We ran r2SCAN with HSE06 band edges on the oxygen self-interstitial (O_i) in silver copper gallium oxide (AgCuGa2O4) (#187) and found that its (0/+) donor level above the valence band is 0.73 eV and its (0/+) donor level below the conduction band is 0.92 eV.

When Li2B2S5 (#63) is calculated with r2SCAN+rVV10, the ρ_calc is 1.88 g/cm³, the E_compound − E_competing phases is 29 meV per atom and the atomisation energy per atom is 4.27 eV/atom.

We ran r2SCAN+U on CaLaFeTaO6 (#7) (at 300 K) and found that its cubic force at classical thermal amplitudes (% of harmonic) is 15, its Γ_4ph as a percentage of Γ_total for heat-carrying phonons is 6 and its percent of lattice heat conduction due to interband phonon tunneling is 18.

When Ni2HfSn intermetallic (#194) is calculated with r2SCAN meta-GGA, the 3d-projected electron count per Ni site in the occupied bands is 8.9, the centre of gravity of the occupied Ni 3d states with respect to the Fermi energy is -2.22 eV, the 5d-projected electron count per Hf site in the occupied bands is 3.1, the centre of gravity of the occupied Hf 5d states with respect to the Fermi energy is -2.72 eV, the 5s-projected electron count per Sn site in the occupied bands is 1.3 and the centre of gravity of the occupied Sn 5s states with respect to the Fermi energy is -8.69 eV.

We ran r2SCAN meta-GGA on NaEuIrH6 (F-43m) and found that its abs(m_spin) on Eu (SOC) is 6.72 Bohr magnetons and its total spin mag. moment incl. SO coupling is 6.98 μB per formula unit.

When scandium palladium telluride (ScPd14Te) (#123) is calculated with r2SCAN meta-GGA, the mean Sc Bader volume is 9.8 Å3, the mean Pd Bader volume is 15.7 Å3 and the mean Te Bader volume is 17.8 Å3.

We ran r2SCAN+rVV10 on Pb2Bi2O2S3 (#12) and found that its shear modulus G is 24 GPa and its Young's modulus of elasticity is 63 GPa.

We ran HSE06 hybrid DFT on lithium silver chromium chloride (Li4AgCrCl8) (#65) and found that its calculated bandgap energy is 3.0 eV.

We ran r2SCAN+rVV10 on Sn2SbTe (#166) and found that its resistivity–mean free path product along the worst axis is 11.9 ×10⁻¹⁶ Ω m².

We ran r2SCAN meta-GGA on La5Rh3In2 intermetallic (#199) and found that its CIELAB lightness L* is 75, its CIELAB a* is -2, its CIE 1976 b* coordinate is -3 and its C* is 3.

We ran r2SCAN + SOC on AgIn2AsS2 (#119) (remark: The undoped crystal's own electrons and holes change the coefficient by 10 μV/K or more up to 10¹⁹ per cm³ at 600 K and up to 10²⁰ at 900 K, and the second set's often at heavier doping and lower temperature too. Those values, of which some even have their sign reversed, hang on the gap, and on giving electrons and holes the same relaxation time. r2SCAN usually makes a gap too narrow. HSE06 gives these bands a gap of 0.77 eV) and found that its ni(300 K) is 2.1e+16 cm^-3, its ni(600 K) is 9.5e+17 cm^-3 and its ni(900 K) is 4.8e+18 cm^-3.

When positive charge carriers (holes) in strontium gallium selenide (SrGa2Se4) (#66) is calculated with HSE06 + SOC, the thermoelectric power at 300 K and a carrier density of 1e+18 cm⁻³ is 600 uV/K, the thermoelectric power at 300 K and a carrier density of 1e+19 cm⁻³ is 403 uV/K, the thermoelectric power at 300 K and a carrier density of 1e+20 cm⁻³ is 212 uV/K and the thermoelectric power at 300 K and a carrier density of 1e+21 cm⁻³ is 60 uV/K.